Within r²SCAN, MgPtGe (Pnma) is found to have a calculated band gap of 0.00 eV.
SrCCl (C2/m, no. 12) was studied in HSE06, where its calculated band gap equals 5.09 eV.
Within r²SCAN, VNi14Ga (P4/mmm) is found to have a calculated band gap of 0.00 eV.
Within r²SCAN, Sc3OsC4 (Immm) is found to have a calculated band gap of 0.00 eV.
Within HSE06, LiNiMnO4 (Imma) is found to have a calculated band gap of 2.15 eV.
Cs$_2$TaI$_6$ (Fm$\bar{3}$m, no. 225) was studied in HSE06, where its calculated band gap equals 1.00 eV.
Within PBEsol, CaCu$_2$Te$_2$ (P$\bar{3}$m1, no. 164) is found to have a calculated band gap of 0.92 eV.
The (100) surface of CaTi2WO8 (C2/m) (10.5 Å film) was studied in HSE06, where its calculated band gap equals 3.22 eV.
Ba$_6$Sr$_4$V$_6$O$_{25}$ (P1, no. 1) was studied in HSE06, where its calculated band gap equals 3.68 eV.
corundum-type In2O3 (R-3c) was studied in HSEsol, where its calculated band gap equals 2.85 eV. In the lab, it shows an optical gap of 3.7 eV (corundum (α)).
Within HSE06, KPa(PO$_4$)$_2$ (P$\bar{3}$, no. 147) is found to have a calculated band gap of 4.46 eV.
Within TPSS, Ag9Cu (P4/m) is found to have a calculated band gap of 0.00 eV.
Within HSE06, Ba$_2$Pd$_2$Sn (C2/c, no. 15) is found to have a calculated band gap of 0.00 eV.
C$_{17}$H$_{10}$N$_2$O$_4$ (P$\bar{1}$, no. 2) was studied in HSE06, where its calculated band gap equals 3.87 eV.
Cu$_5$Al$_7$ (Amm2, no. 38) was studied in HSE06, where its calculated band gap equals 0.00 eV.
Within r²SCANh, AgHg$_2$BS$_4$ (I$\bar{4}$, no. 82) is found to have a calculated band gap of 1.18 eV.
Within HSE06, Sr$_2$IrH$_5$ (I4mm, no. 107) (uniaxial [001] strain of +1.2%) is found to have a calculated band gap of 1.22 eV.
SrAuNpTe$_3$ (Cmcm, no. 63) was studied in HSE06, where its calculated band gap equals 1.00 eV.
Within LDA, AlN (Fm$\bar{3}$m, no. 225) (-3% isotropic strain within the (110) plane) is found to have a calculated band gap of 3.94 eV. In the lab, unstrained AlN (phase not stated) shows a band gap of 6.3 eV (5 K).
CsLiTeBr$_5$Cl (P1, no. 1) was studied in TASK, where its calculated band gap equals 3.37 eV.
As2Te2S (P-1) was studied in GW (G0W0@r²SCAN), where its calculated band gap equals 1.01 eV.
Within r²SCAN, Pt$_3$AuBi$_8$ (R$\bar{3}$, no. 148) is found to have a calculated band gap of 0.00 eV.
AgCoF4 (Cmmm) was studied in HSE06, where its calculated band gap equals 2.13 eV.
Within sX-LDA, Zn2HgAsI3 (Pm) (+1.6% biaxial strain in the (010) plane) is found to have a calculated band gap of 1.30 eV.
Sr2Rh4ZnGa3 (P-4m2) was studied in r²SCAN, where its calculated band gap equals 0.00 eV.
Li$_2$FeGaO$_4$ (P2/m, no. 10) was studied in HSE06, where its calculated band gap equals 3.09 eV.
Within r²SCAN, TiIn$_2$ (I4$_1$/amd, no. 141) is found to have a calculated band gap of 0.00 eV.
Ag3ZrF7 (Cm) was studied in HSE06, where its calculated band gap equals 3.55 eV.
Within PBEsol, In3Ga4SbAs6 (R3m) (+1% biaxial strain in the (0001) plane) is found to have a calculated band gap of 0.00 eV.
Within HSE06, NH$_4$H$_2$PO$_2$ (Cmme, no. 67) is found to have a calculated band gap of 6.64 eV.
Within LDA, ZrPbO4 (Cmmm) is found to have a calculated band gap of 0.82 eV.
Within r²SCAN+rVV10, NaTl$_2$PaS$_4$ (P2/m, no. 10) is found to have a calculated band gap of 1.09 eV.